Calculated properties

When p-type transport in orthorhombic GeS in Pnma is calculated with PBEsol on HSE06 bands, the energy of the highest-frequency phonon mode is 41 meV. When electrons in BN in F-43m is calculated with PBEsol on HSE06 bands (remark: The power factor isn't converged with the carriers' mesh of wavevectors), the energy of the highest-frequency phonon mode is 161 meV. When ZrSnTe in P4/nmm is calculated with r2SCAN meta-GGA, the energy of the highest-frequency phonon mode is 26 meV. When HoB₂C₂ in P4/mbm is calculated with r2SCAN meta-GGA, the energy of the highest-frequency phonon mode is 170 meV. When Pd5InAs in P4/mmm is calculated with r2SCAN meta-GGA, the energy of the highest-frequency phonon mode is 32 meV. We ran r2SCAN meta-GGA on pyrite-type PdAs₂ and found that its energy of the highest-frequency phonon mode is 35 meV. We ran r2SCAN meta-GGA on Hf₃Te₂ in I4/mmm and found that its energy of the highest-frequency phonon mode is 22 meV. When Al₂Ba₃Ge₂ in Immm is calculated with r2SCAN meta-GGA, the energy of the highest-frequency phonon mode is 45 meV. When Ni₂BaP₂ in I4/mmm is calculated with r2SCAN meta-GGA, the energy of the highest-frequency phonon mode is 42 meV. We ran r2SCAN meta-GGA on Ga₂InLa₃ in P4/mmm and found that its energy of the highest-frequency phonon mode is 21 meV. When LaAuIn in P-62m is calculated with PBEsol + SOC, the energy of the highest-frequency phonon mode is 20 meV. When Heusler ScCu2Ga in Fm-3m is calculated with r2SCAN meta-GGA, the energy of the highest-frequency phonon mode is 34 meV. We ran r2SCAN meta-GGA on CaPd2Ge2 in I4/mmm and found that its energy of the highest-frequency phonon mode is 29 meV. When SnPd₂SrSi in P4/nmm is calculated with r2SCAN meta-GGA, the energy of the highest-frequency phonon mode is 39 meV. When AlB2-type TiB₂ in P6/mmm is calculated with r2SCAN meta-GGA, the energy of the highest-frequency phonon mode is 110 meV.